Calculated properties

r²SCAN+rVV10 run on C9H12BrN3O4S [P-1] finished: me* along [110] = 6.4 m₀
r²SCAN+rVV10 run on Cs2Li4BiSb [Pmm2, no. 25] finished: electron mass parallel to the b-axis = 0.21 m₀, electron effective mass along c = 0.23 m₀, electron m* (∥ a) = 0.32 m₀
r²SCAN+rVV10 run on BaCuScTe2S [Cmcm, no. 63] finished: electron m* (∥ a) = 0.27 m₀, electron mass parallel to the b-axis = 0.70 m₀, electron effective mass along c = 0.86 m₀
r²SCAN+rVV10 run on Cs2PbNp3S8 [R3m] finished: ab-plane effective electron mass = 17 m₀, electron effective mass along c = 23 m₀
r²SCAN+rVV10 run on Ba2Cu2PuSe5 [C2/m, no. 12] finished: electron mass parallel to the b-axis = 7.1 m₀, electron effective mass along a direction 10° from [001] = 25 m₀
r²SCAN run on Cs3V5O14 [P31m, no. 157] finished: ab-plane effective electron mass = 1.5 m₀
r²SCAN+rVV10 run on Pb2CuO2IBr [Cm, no. 8] finished: electron mass parallel to the b-axis = 0.75 m₀, electron effective mass along a direction 2° from [001] = 0.92 m₀, electron mass in a direction 2° away from the perpendicular to the b–c plane = 1.5 m₀
r²SCAN+U run on NaMo2O2(PO4)(P2O7) [P21/c, no. 14] finished: electron m* (∥ a) = 2.1 m₀, electron effective mass perpendicular to the ab plane = 26 m₀